First-principles data

1. Pb2B2O5 (P1), interstitial H, in the growth that favours it most: r2SCAN with HSE06 band edges E_f(q = +1, EF = E_VBM) -1.55 eV, E_f(q = -1, EF = E_VBM) 4.17 eV
2. C12H16N2O6S2 (No. 14): r2SCAN+rVV10 shifted to the HSE06 gap refractive index for 589 nm light polarised parallel to the b-axis 1.61, n (λ = 589 nm, E at 42° to a) 1.82, refractive index at 589 nm at 34° to the c axis 1.88
3. SrLa2Au3 (No. 65): DFT (r2SCAN) (remark: metallic, and in good metals electrons carry most of the heat) bulk-to-shear modulus ratio 2.96, longitudinal wave velocity 3.00 km/s, S-wave velocity VS 1.45 km/s, average sound velocity 1.63 km/s, TD 161 K, minimum lattice thermal conductivity 0.36 W/(m·K)
4. ordered Ga0.5Al0.5Sb (No. 122): r2SCAN+rVV10 and r2SCAN conduction-band Fröhlich electron–phonon coupling constant 0.070, electron polaron stabilization energy 2.2 meV, hole Fröhlich coupling constant 0.092, binding energy E_pol of a hole polaron 3.0 meV, averaged LO-phonon energy ELO 32 meV
5. CaRuRhGe2 (No. 119): DFT (r2SCAN) bulk modulus K 113 GPa
6. LuRuGe2 (No. 55): r2SCAN+DMFT at 600 K with a fixed double counting DMFT magnetic-ion character of the band-edge states (lesser of the two edge values, 0 if there is no gap or a broad band defines it) 0.00 %
7. L21 Mn2VGa: AM05 E_f -0.3 eV per atom
8. Heusler Ni2ZrIn (No. 225): DFT (r2SCAN) bulk modulus K 154 GPa
9. Ge-doped WSi2(110)/Si(111) interface (Ge on Si site), incorporated dose: 1.95x10^14 at/cm2: hybrid DFT (HSE06) (remark: the contact is strongly strained; an idealized interface; the same calculation in r2SCAN failed its lab check) energy difference ΔE for Si-site substitution in bulk-like Si, measured from the main interface site 0.04 eV, E(Si site, 3rd atomic layer of Si) − E(main interface site) 0.02 eV, energy at the substitutional site in the second Si atomic layer relative to the main interface site 0.00 eV, energy at the Si site in bulk WSi2 relative to the main interface site 0.87 eV
10. InGaSe2 (P3m1): rev-vdW-DF2 volume per atom 31 A^3/atom
11. Ti13O22 (No. 2): hybrid DFT (HSE06) theoretical Eg^dir 1.43 eV
12. RhGa2Al (Cmcm): DFT (r2SCAN) E_f -0.5 eV per atom
13. Sc2Te (No. 62), Al in dilute solid solution: DFT (r2SCAN) (remark: it replaces Te; with a chemical potential of -2.72 eV for the replaced atom) solution energy relative to the elemental solute -1.12 eV
14. Mo2ZnO4 (No. 227), -0.75% uniaxial deformation along [110]: PET-MAD-S 1.6 (machine-learned potential) E_strained − E_unstrained 0.007 meV atom⁻¹, uniaxial stress σ (positive in tension) -0.110 GPa
15. Ba6Pd2Ag (P-31m): r2SCAN with the coupling to phonons linear specific heat coefficient γel (r2SCAN, incl. any SOC correction) 14.99 mJ/(mol K²)
16. ordered In0.5Ga0.25Al0.25N (No. 38): DFT (LDA) optical absorption threshold at 10 per micron 2.524 eV, R(589 nm) 21.39 %, refractive index at a wavelength of 589 nm 2.664, extinction coefficient at 589 nm 0.359, refractive index at a wavelength of 193 nm 2.342, extinction coefficient at 193 nm 1.528
17. Mg/GaAs(110) interface: DFT (r2SCAN) interfacial energy per unit area (γ_int) -0.18 J/m²
18. Mg3Cu8Ga (R3m): DFT (r2SCAN) average QTAIM atomic volume of Mg 6.0 Å³, average QTAIM atomic volume of Cu 16.1 Å³, average QTAIM atomic volume of Ga 18.0 Å³
19. C8H14O8 (No. 2): r2SCAN+rVV10 E_f -0.7 eV per atom
20. Zn3BeSe4 (No. 215), Zn_Se: hybrid DFT (HSE06) trap level Et − Ev (2+/1+) 1.45 eV, trap depth Ec − Et (2+/1+) 1.53 eV, trap level Et − Ev (1+/0) 1.64 eV, donor ionization energy (1+/0) 1.35 eV, acceptor ionization energy (0/1-) 2.36 eV, trap depth Ec − Et (0/1-) 0.62 eV
21. Nb2MoB6 (No. 191): DFT (r2SCAN) elastic stiffness C11 615 GPa, elastic stiffness C12 112 GPa, elastic stiffness C13 212 GPa, elastic stiffness C44 206 GPa
22. La2SbTe2(010) surface (No. 72): r2SCAN+rVV10 electron work function 3.8 eV
23. Mg2In (P-62m), (11-20) surface, ending in Mg over 2 Mg: DFT (r2SCAN) electron work function 3.7 eV
24. MoPt3Si4 (Pnma), (101) surface, ending in Pt (out of Pt2Si) over PtSi (out of Pt2Si) and Pt2Si2: DFT (r2SCAN) direction-averaged surface stress (tensile positive) 1.5 N/m